{"compound": "Cs₃Sr₂NpO₆", "space_group": "C2/m, no. 12", "method": "r2SCAN shifted to the HSE06 gap", "RI (long-wavelength limit)": 1.85, "high-frequency dielectric constant": 3.43, "real refractive index (589 nm)": 1.88, "zero-frequency electronic birefringence Δn(0)": 0.039, "birefringence Δn at 589 nm": 0.039, "reciprocal dispersive power": 36}
{"compound": "Mg₆SnSiNF", "space_group": "F-43m, no. 216", "system": "-2.4% [111] uniaxial strain", "method": "vdW-DF3-opt1", "elastic strain energy [meV atom⁻¹]": 3.258, "σ_uniaxial (tensile > 0) [GPa]": -2.672}
{"compound": "CoNi₅S₈", "space_group": "F-43m, no. 216", "system": "+2.4% [110] uniaxial strain, lateral dimensions fixed", "method": "r2SCAN meta-GGA", "mean nearest-neighbour distance [angstrom]": 2.193, "smallest first-neighbour distance of sulfur [angstrom]": 2.140, "longest S–neighbour distance in the first coordination sphere [angstrom]": 2.304}
{"compound": "La₂GeO₄(CO₃)", "space_group": "P-1, no. 2", "system": "T = 600 K", "method": "r2SCAN meta-GGA", "phononic part of the thermal conductivity [W m⁻¹ K⁻¹]": 1.4, "lattice contribution to thermal conductivity in the isotopically pure limit [W m⁻¹ K⁻¹]": 1.4, "lattice thermal conductivity at a grain size of 100 nm [W m⁻¹ K⁻¹]": 1.3, "phonon thermal diffusivity D_ph [mm²/s]": 0.50, "C_V [MJ/(m³ K)]": 2.74, "C_v-weighted anharmonic phonon linewidth as % of frequency": 5.6}
{"compound": "Mg₃Au₃Zn₂", "space_group": "Immm, no. 71", "method": "r2SCAN meta-GGA", "reflectance (λ = 450 nm) [%]": 82, "reflectance (λ = 550 nm) [%]": 79, "reflectance (λ = 633 nm) [%]": 80, "reflectance (λ = 650 nm) [%]": 81}
{"compound": "LaPtGe3", "space_group": "P2/m", "system": "(110) surface, 12.0 Å film", "method": "MACE-MPA-0 (machine-learned potential)", "remark": "doubtful: the cells may differ in a second way, such as a distortion that only some of them made, so their differences needn't come from the stated change", "surface formation energy [J m⁻²]": 0.8}
{"compound": "TiPt₇", "space_group": "C2/m, no. 12", "system": "Zr_Ti defect, 1-in-4 replacement", "method": "DFT (PBEsol)", "DOS within ~0.4 eV of E_F [states/eV per atom]": 0.827}
{"compound": "CeHf₃O₈", "space_group": "P-1, no. 2", "system": "electrons", "method": "HSE06 + SOC", "remark": "The electrons are so heavy that they may hop rather than move in bands, which the calculation assumes", "thermopower at 900 K for a doping level of 1e+18 cm⁻³ [uV/K]": -912, "thermopower at 900 K for a doping level of 1e+19 cm⁻³ [uV/K]": -714, "thermopower at 900 K for a doping level of 1e+20 cm⁻³ [uV/K]": -515, "thermopower at 900 K for a doping level of 1e+21 cm⁻³ [uV/K]": -316}
{"compound": "MgNb₂O₆", "space_group": "Pbcn, no. 60", "system": "Mg_Nb defect", "method": "HSE06 hybrid DFT", "ZPL (h⁺ capture at q = -3) [eV]": 2.69, "structural relaxation energy after a defect of charge -3 captures a hole [eV]": 2.07, "mean energy of the phonons coupled to hole capture by a centre of charge -3 [meV]": 35, "lower bound on the Huang–Rhys factor S for hole capture in charge state -3": 59.4, "classical hole capture barrier (q = -3) [eV]": 0.05}
{"compound": "Nb₃CrAl₂C₂", "space_group": "P3m1, no. 156", "method": "vdW-DF-cx", "calculated bandgap energy [eV]": 0.0}
{"compound": "La2Zr2O7", "space_group": "C2/m", "system": "F on O's site, site 2c at 0 0 0.5, in the growth that favours it most", "method": "r2SCAN with HSE06 band edges", "remark": "further charges may be stable", "defect formation energy ΔH_D,q (q = +1, E_F = E_V) [eV]": -3.74, "defect formation energy ΔH_D,q (q = 0, E_F = E_V) [eV]": 1.17, "defect formation energy ΔH_D,q (q = -1, E_F = E_V) [eV]": 6.32}
{"compound": "ZnAl₂S₄", "space_group": "I-4, no. 82", "system": "(001)-oriented surface, outermost layer a half layer of Al, subsurface 2 S, from the bulk band edges", "method": "r2SCAN meta-GGA", "surface IP [eV]": 8.2}